DFT results

Within r2SCAN+rVV10, C6H4N2O7U in C2 is found to have a VB1–VB2 splitting of 0.01 eV. CsGaBiH in P3m1 was studied in r2SCAN+rVV10, where its VB1–VB2 splitting equals 0.00 eV. monoclinic LaZnInSe3 in P21/m, #11 was studied in r2SCAN+rVV10, where its VB1–VB2 splitting equals 0.15 eV. orthorhombic La2AgInS5 in Cmc21, #36 was studied in r2SCAN, where its VB1–VB2 splitting equals 0.13 eV. Within r2SCAN, monoclinic Nd3Si2S8Br in C2/c, #15 is found to have a VB1–VB2 splitting of 0.00 eV. Within r2SCAN+rVV10, monoclinic C9H10ClNO3 in Cc, #9 is found to have a VB1–VB2 splitting of 0.00 eV. Rb3Bi(AsO4)2 in P-3m1 was studied in r2SCAN, where its VB1–VB2 splitting equals 0.40 eV. rhombohedral NaAlSbH in R-3m, #166 was studied in r2SCAN, where its VB1–VB2 splitting equals 0.00 eV. trirutile-type magnesium tantalate was studied in r2SCAN, where its VB1–VB2 splitting equals 0.26 eV. Within r2SCAN+rVV10, I-copper tungsten selenide is found to have a VB1–VB2 splitting of 0.00 eV. monoclinic ErAuO3 in P21/m, #11 was studied in r2SCAN, where its VB1–VB2 splitting equals 0.47 eV. tetragonal K2BaSiTe4 in I-42m, #121 was studied in r2SCAN+rVV10, where its VB1–VB2 splitting equals 0.19 eV. Sr3BiAs in Pmmn was studied in r2SCAN+rVV10, where its VB1–VB2 splitting equals 0.06 eV. triclinic C10H10ClN3O2S in P-1, #2 was studied in r2SCAN+rVV10, where its VB1–VB2 splitting equals 0.02 eV. Within r2SCAN+rVV10, monoclinic Cs2NdTmSe4 in P2/m, #10 is found to have a VB1–VB2 splitting of 0.00 eV. Within r2SCAN+rVV10, monoclinic NaLiGe2Br6 in C2/c, #15 is found to have a VB1–VB2 splitting of 0.00 eV. Within r2SCAN+rVV10, monoclinic K2(SH)I in P21/m, #11 is found to have a VB1–VB2 splitting of 0.01 eV. Within r2SCAN, rosiaite-type lead metaantimonate is found to have a VB1–VB2 splitting of 1.33 eV. rhombohedral BaCd(CO3)2 in R-3, #148 was studied in r2SCAN, where its VB1–VB2 splitting equals 0.15 eV. Within r2SCAN+rVV10, ZnCl2·3H2O in P-1 is found to have a VB1–VB2 splitting of 0.07 eV. K4Cd2SnGe in Amm2 was studied in r2SCAN, where its VB1–VB2 splitting equals 0.58 eV. Within r2SCAN, hexagonal barium magnesium orthosilicate in P63, #173 is found to have a VB1–VB2 splitting of 0.00 eV. monoclinic C18H10N2O2S2 in Cc, #9 was studied in r2SCAN+rVV10, where its VB1–VB2 splitting equals 0.13 eV. Within r2SCAN+rVV10, orthorhombic ammonia borane in Cmc21, #36 is found to have a VB1–VB2 splitting of 0.16 eV.